* trigonal cesium antimony bromide: MACE-MPA-0+D3(BJ) (machine-learned potential) unit cell volume (14 atoms) 529.9 Å³, volume per atom 37.85 Å³
* SrCaHo2Sb2Se2 (I4/mmm): r2SCAN unit cell volume (16 atoms) 464.2 Å³, volume per atom 29.01 Å³
* MgSn4S5 (I4/m): PBEsol unit cell volume 458.0 Å³, number of atoms in the cell 20
* ClKO3 phase II: MACE-MPA-0 (machine-learned potential) (remark: doubtful: it relaxed to a cell whose proportions differ from the given one's by over 8%) cell volume (hexagonal axes, 15 atoms) 284.1 Å³
* HfO8SiZr2 (C222): MACE-MPA-0 (machine-learned potential) cell volume V 314.0 Å³, number of formula units Z 2
* FeNbTe2 (P21/c): r2SCAN+rVV10 volume of the unit cell 380.8 Å³, number of atoms in the cell 16
* zinc-blende GaN (F-43m): PET-OMAD-S (machine-learned potential) volume of the unit cell (Z = 4) 91.07 Å³
* YCuO3 (Pbcm): PBEsol unit cell volume (20 atoms) 238.0 Å³
* LaMg2O6Ru (P2_1): r2SCAN unit cell volume (Z = 2) 228.2 Å³
* rock-salt strontium selenide: MACE-MPA-0+D3(BJ) (machine-learned potential) cell volume V (8 atoms) 240.6 Å³, volume per atom 30.08 Å³
* TaNb2W4Al (P4/mmm): PBE volume of the conventional unit cell 134.2 Å³, number of atoms in the cell 8, volume per atom 16.78 Å³
* Ge2Se5Sr2 (P2_1/c): r2SCAN unit-cell volume (36 atoms) 978.1 Å³
* hexagonal close-packed iridium: MEAM (force field) unit cell volume 28.34 Å³, number of atoms in the cell 2
* Ca3Pd2Zn3 (Cmcm): r2SCAN cell volume (32 atoms) 692.5 Å³, volume per atom 21.64 Å³
* zinc-blende gallium arsenide (F-43m): LDA unit cell volume 178.6 Å³, number of atoms in the cell 8
* BrClLi6O2 (P4/mmm): SevenNet-0 (machine-learned potential) cell volume V 123.4 Å³, number of formula units Z 1, volume per atom 12.34 Å³
* BrF4Li (I-4): r2SCAN+D3(BJ)-ATM unit cell volume (Z = 2) 175.5 Å³
* InAl2P3 (Cc): r2SCAN conventional cell volume 530.4 Å³, number of formula units Z 4
* Ir7Pt (Fmm2): GFN1-xTB (tight binding) unit cell volume 506.3 Å³, number of atoms in the cell 32, volume per atom 15.82 Å³
* Cu7Zn (Fm-3m): vdW-DF-cx cell volume V 373.4 Å³, number of formula units Z 4
* AlAs2In4Sb3 (Cm): MACE-MPA-0+D3(BJ) (machine-learned potential) unit cell volume 615.4 Å³, number of formula units Z 2
* AlO6Sr2W (Fm-3m): r2SCAN unit-cell volume 463.3 Å³, number of formula units Z 4
* Pd3Rh2 (R-3m): r2SCAN+D3(BJ) unit cell volume (hexagonal axes, Z = 3) 213.1 Å³
* Pb3Zn2Se2Te3 (Cm): r2SCAN volume of the conventional unit cell (Z = 2) 658.0 Å³, volume per atom 32.90 Å³